{"formula": "PtGeO4", "sg": "P2/m", "xc": "r²SCAN", "K/μ": 2.14, "compressional wave velocity [km s⁻¹]": 6.67, "S-wave velocity VS [km s⁻¹]": 3.58, "average sound velocity [km s⁻¹]": 3.99, "T_Debye [K]": 550, "theoretical minimum κL [W/(m K)]": 1.6}
{"formula": "RhNbCa", "sg": "P4/nmm", "xc": "r2SCAN+rVV10", "remark": "metallic, and in good metals electrons carry most of the heat", "K/μ": 2.34, "compressional wave velocity [km s⁻¹]": 4.33, "S-wave velocity VS [km s⁻¹]": 2.26, "average sound velocity [km s⁻¹]": 2.53, "T_Debye [K]": 272, "theoretical minimum κL [W/(m K)]": 0.64}
{"formula": "G-phase Ni16Hf6Si7", "xc": "r²SCAN", "remark": "metallic, and in good metals electrons carry most of the heat", "K/μ": 1.84, "compressional wave velocity [km s⁻¹]": 6.05, "S-wave velocity VS [km s⁻¹]": 3.40, "average sound velocity [km s⁻¹]": 3.78, "T_Debye [K]": 485, "theoretical minimum κL [W/(m K)]": 1.3}
{"formula": "PtRh2Hf", "sg": "P4/mmm", "xc": "r²SCAN", "remark": "metallic, and in good metals electrons carry most of the heat", "K/μ": 1.82, "compressional wave velocity [km s⁻¹]": 5.21, "S-wave velocity VS [km s⁻¹]": 2.94, "average sound velocity [km s⁻¹]": 3.27, "T_Debye [K]": 392, "theoretical minimum κL [W/(m K)]": 1.0}
{"formula": "NiMnSe2O8", "sg": "P-3m1", "xc": "r2SCAN+U", "K/μ": 3.07, "compressional wave velocity [km s⁻¹]": 5.63, "S-wave velocity VS [km s⁻¹]": 2.69, "average sound velocity [km s⁻¹]": 3.02, "T_Debye [K]": 384, "theoretical minimum κL [W/(m K)]": 1.1}
{"formula": "KRuF6 (potassium hexafluororuthenate(V))", "sg": "R-3m", "xc": "r²SCAN", "K/μ": 2.20, "compressional wave velocity [km s⁻¹]": 3.15, "S-wave velocity VS [km s⁻¹]": 1.68, "average sound velocity [km s⁻¹]": 1.87, "T_Debye [K]": 226, "theoretical minimum κL [W/(m K)]": 0.60}
{"formula": "Mg3Rh2Sn2", "sg": "R-3m", "xc": "r²SCAN", "remark": "metallic, and in good metals electrons carry most of the heat", "K/μ": 2.94, "compressional wave velocity [km s⁻¹]": 4.62, "S-wave velocity VS [km s⁻¹]": 2.24, "average sound velocity [km s⁻¹]": 2.51, "T_Debye [K]": 283, "theoretical minimum κL [W/(m K)]": 0.72}
{"formula": "Na2Ca3Ta2O9", "sg": "R32", "xc": "r²SCAN", "K/μ": 1.54, "compressional wave velocity [km s⁻¹]": 5.17, "S-wave velocity VS [km s⁻¹]": 3.05, "average sound velocity [km s⁻¹]": 3.38, "T_Debye [K]": 417, "theoretical minimum κL [W/(m K)]": 1.1}
{"formula": "SnCs2SeS2", "sg": "C2/m", "xc": "r2SCAN+rVV10", "K/μ": 2.44, "compressional wave velocity [km s⁻¹]": 2.52, "S-wave velocity VS [km s⁻¹]": 1.30, "average sound velocity [km s⁻¹]": 1.45, "T_Debye [K]": 130, "theoretical minimum κL [W/(m K)]": 0.26}
{"formula": "MgAg2Zn2", "sg": "C2/m", "xc": "r²SCAN", "remark": "metallic, and in good metals electrons carry most of the heat", "K/μ": 4.01, "compressional wave velocity [km s⁻¹]": 3.87, "S-wave velocity VS [km s⁻¹]": 1.67, "average sound velocity [km s⁻¹]": 1.89, "T_Debye [K]": 222, "theoretical minimum κL [W/(m K)]": 0.63}
{"formula": "Co8Mn4GeSi3", "sg": "R-3m", "xc": "r²SCAN", "remark": "metallic, and in good metals electrons carry most of the heat", "K/μ": 1.87, "compressional wave velocity [km s⁻¹]": 7.04, "S-wave velocity VS [km s⁻¹]": 3.93, "average sound velocity [km s⁻¹]": 4.38, "T_Debye [K]": 585, "theoretical minimum κL [W/(m K)]": 1.7}
{"formula": "La2BiCuSe5", "sg": "Cmc21", "xc": "r2SCAN+rVV10", "K/μ": 2.20, "compressional wave velocity [km s⁻¹]": 4.04, "S-wave velocity VS [km s⁻¹]": 2.15, "average sound velocity [km s⁻¹]": 2.40, "T_Debye [K]": 244, "theoretical minimum κL [W/(m K)]": 0.54}
{"formula": "ordered Ba0.5Ca0.5Pd2", "sg": "F-43m", "xc": "r²SCAN", "remark": "metallic, and in good metals electrons carry most of the heat", "K/μ": 3.08, "compressional wave velocity [km s⁻¹]": 3.95, "S-wave velocity VS [km s⁻¹]": 1.88, "average sound velocity [km s⁻¹]": 2.11, "T_Debye [K]": 231, "theoretical minimum κL [W/(m K)]": 0.58}
{"formula": "In4Pd5Mn", "sg": "P4/mmm", "xc": "r²SCAN", "remark": "metallic, and in good metals electrons carry most of the heat", "K/μ": 3.89, "compressional wave velocity [km s⁻¹]": 4.20, "S-wave velocity VS [km s⁻¹]": 1.84, "average sound velocity [km s⁻¹]": 2.07, "T_Debye [K]": 240, "theoretical minimum κL [W/(m K)]": 0.66}
{"formula": "W3Mn20C6", "sg": "R-3m", "xc": "r²SCAN", "remark": "metallic, and in good metals electrons carry most of the heat", "K/μ": 1.43, "compressional wave velocity [km s⁻¹]": 5.50, "S-wave velocity VS [km s⁻¹]": 3.31, "average sound velocity [km s⁻¹]": 3.66, "T_Debye [K]": 493, "theoretical minimum κL [W/(m K)]": 1.4}
{"formula": "Al6Ga12Mg", "sg": "R-3", "xc": "r²SCAN", "remark": "metallic, and in good metals electrons carry most of the heat", "K/μ": 7.61, "compressional wave velocity [km s⁻¹]": 3.85, "S-wave velocity VS [km s⁻¹]": 1.29, "average sound velocity [km s⁻¹]": 1.46, "T_Debye [K]": 169, "theoretical minimum κL [W/(m K)]": 0.54}